Calculated properties

Formula; Space group; Method; Remark; Net magnetic moment [μB/formula unit]
FeCaSrLiN2; P4_2/m, No. 84; r2SCAN; -; 0.00
Pt2LaGe; P6_3/mmc, No. 194; r2SCAN; -; 0.00
Sc2HfN3; Immm; r2SCAN; -; 0.00
Zr2ScN; Cmmm, No. 65; PBEsol; -; 0.00
Li2UPd5; I4/mmm; r2SCAN; -; 0.00
cubic Rb2TiF6; Fm-3m; r2SCAN+rVV10; -; 0.00
PuNaO3; Pnma, No. 62; r2SCAN; -; 3.0
PbMnSeTe; P4mm, No. 99; rVV10+SOC; not the ground state; 4.97
Ba5Cr3O12F; P63; r2SCAN+U; -; 3.00
La2Ge; I4/mmm, No. 139; r2SCAN; -; 0.44
SnCuLiTe2; Pnma, No. 62; r2SCAN+rVV10; -; 0.00
ScICl; C2/m; r2SCAN+rVV10; -; 0.00
Au5La3Si2; Cmcm, No. 63; r2SCAN; -; 0.00
Co2CeAs2; I4/mmm, No. 139; r2SCAN; the magnetic order is undecided; 1.46
Ni5Co2; C2/c, No. 15; r2SCAN; -; 7.43
AlPtCoZr; F-43m, No. 216; BLYP; another spin order may be lower; 1.51
FeWSc; Imma, No. 74; MGGAC; other calculations of this phase find no net moment; 0.88
Ni3Pt3Mn2; P4mm, No. 99; LDA; another spin order may be lower; 8.48
PuCdLi2Cl8; P2/m, No. 10; r2SCAN+rVV10; -; 4.00
Ge2VSbTe5; P3m1, No. 156; r2SCAN; another spin order may be lower; 2.15
Ti2EuCaN4; Pmm2, No. 25; r2SCAN; -; 6.89
MoSn7Hg8Ag16Se32; Cm, No. 8; r2SCAN+rVV10; the magnetic order is undecided; 1.97
TiCdLi2O4; I-42m, No. 121; r2SCANh; -; 0.00
UCr2Ag2Se6; C2/m, No. 12; r2SCAN; -; 8.00
VBe3; P63/mmc; r2SCAN; -; 0.00
TiRe24Ga4; I-43m; r2SCAN; -; 0.00
CoSc3Si3; C2/m, No. 12; r2SCAN; the magnetic order is undecided; 0.00
Pt2CoMo; Pmmn, No. 59; r2SCAN; -; 0.00
L12 Ni3Pt; -; revPBE; -; 2.52
Y3CaH5; P4/nmm, No. 129; PBE; -; 0.00
FeRb2F5; P4/mmm, No. 123; DD-r2SCANH; -; 0.00
Au3Co; Pm-3m, No. 221; PBE; not the ground state; 1.75